Formula  Symmetry  Case  Method  Remark  Result
tetragonal Mg-Sc-Pd compound MgSc2Pd3  P4/mmm  -  PBEsol+DMFT  -  γ 7.140 mJ/(mol K²)
orthorhombic Y-Hf-Ir compound Y5HfIr6  Cmmm  -  DFT (r2SCAN)  -  E_above_hull 14 meV atom⁻¹; cohesive energy 6.69 eV per atom; electronic density of states at the Fermi level N(EF) 0.34 per eV per atom; bare Sommerfeld coefficient 9.7 mJ/(mol K²); ρ 12.61 g/cm3; ΔHf (incl. SOC) -0.860 eV per atom
TiNb3Al4  Pmn21  -  DFT (r2SCAN)  -  E_above_hull 102 meV atom⁻¹; cohesive energy 5.11 eV per atom; electronic density of states at the Fermi level N(EF) 0.62 per eV per atom; bare Sommerfeld coefficient 11.60 mJ/(mol K²); ρ 5.44 g/cm3
orthorhombic La-Y-Pt compound LaYPt10  Pmmm  -  DFT (r2SCAN)  -  E_above_hull 1 meV atom⁻¹; cohesive energy 6.19 eV per atom; electronic density of states at the Fermi level N(EF) 0.64 per eV per atom; bare Sommerfeld coefficient 18.0 mJ/(mol K²); ρ 16.42 g/cm3; ΔHf (incl. SOC) -0.759 eV per atom
tetragonal Co-Pt compound CoPt7  I4/mmm  -  PBEsol+DMFT  -  γ 99.68 mJ/(mol K²)
Ti2Co3Si  P63/mmc  -  DFT (r2SCAN)  -  E_above_hull 94 meV atom⁻¹; cohesive energy 5.20 eV per atom; electronic density of states at the Fermi level N(EF) 0.89 per eV per atom; bare Sommerfeld coefficient 12.60 mJ/(mol K²); ρ 6.90 g/cm3
monoclinic Co-Ni-Cu-Sn compound Co2NiCu3Sn2  Pm  under uniaxial strain of +0.5% in the [001] direction  PBEsol+DMFT  -  γ 29.856 mJ/(mol K²)
tetragonal Sr2Au3Al4Si (strontium gold aluminum silicide)  P-4m2  -  DFT (r2SCAN)  -  E_above_hull 48 meV atom⁻¹; cohesive energy 3.89 eV per atom; electronic density of states at the Fermi level N(EF) 0.42 per eV per atom; bare Sommerfeld coefficient 10.0 mJ/(mol K²); ρ 7.16 g/cm3; ΔHf (incl. SOC) -0.626 eV per atom
tetragonal TbFe2Ge2 (terbium iron germanide)  I4/mmm  -  DFT (r2SCAN)  -  E_above_hull 0.0 meV atom⁻¹; electronic density of states at the Fermi level N(EF) 0.32 per eV per atom; bare Sommerfeld coefficient 3.80 mJ/(mol K²); ρ 8.26 g/cm3; net non-4f magnetic moment 5.28 μB per formula unit
hexagonal Fe3GaAs (iron gallium arsenide)  P-6m2  -  DFT (r2SCAN)  -  E_above_hull 119 meV atom⁻¹; cohesive energy 4.01 eV per atom; electronic density of states at the Fermi level N(EF) 0.50 per eV per atom; bare Sommerfeld coefficient 5.85 mJ/(mol K²); ρ 7.42 g/cm3
La2PdS3  C2/c  -  r2SCAN+rVV10  -  Cv (T = 50 K) 51.0 J/(mol K); Cv (T = 100 K) 94.8 J/(mol K); Cv (T = 200 K) 129.6 J/(mol K); Cv (T = 298 K) 139.8 J/(mol K); Cv (T = 600 K) 147.0 J/(mol K); Cv (T = 1000 K) 148.8 J/(mol K)
melt-quenched amorphous SiYOxNy (Si:Y = 95:5, O:N = 30:70)  -  -  r2SCAN+rVV10  a learned potential made the glass  lattice vibrational entropy at 300 K 1.34 k_B per atom; energy of zero-point motion 108 meV atom⁻¹
cubic Sc-Mg-Pd-In compound ScMgPdIn  F-43m  -  DFT (r2SCAN)  -  E_above_hull 77 meV atom⁻¹; cohesive energy 3.64 eV per atom; electronic density of states at the Fermi level N(EF) 0.54 per eV per atom; bare Sommerfeld coefficient 5.08 mJ/(mol K²); ρ 6.30 g/cm3
rhombohedral Zr-V-Al compound Zr2VAl3  R-3m  -  DFT (r2SCAN)  -  E_above_hull 0.0 meV atom⁻¹; cohesive energy 5.00 eV per atom; electronic density of states at the Fermi level N(EF) 0.22 per eV per atom; bare Sommerfeld coefficient 3.12 mJ/(mol K²); ρ 4.86 g/cm3
rhombohedral LiSc3I8 (lithium scandium iodide)  R-3m  -  r2SCAN+rVV10  -  E_above_hull 1 meV atom⁻¹; cohesive energy 3.53 eV per atom; electronic density of states at the Fermi level N(EF) 0.26 per eV per atom; bare Sommerfeld coefficient 7.3 mJ/(mol K²); ρ 4.70 g/cm3; ΔHf (incl. SOC) -1.356 eV per atom
tetragonal Y2ScMgC (yttrium scandium magnesium carbide)  P4/mmm  -  DFT (r2SCAN)  -  E_above_hull 17 meV atom⁻¹; cohesive energy 4.65 eV per atom; electronic density of states at the Fermi level N(EF) 0.83 per eV per atom; bare Sommerfeld coefficient 9.80 mJ/(mol K²); ρ 3.73 g/cm3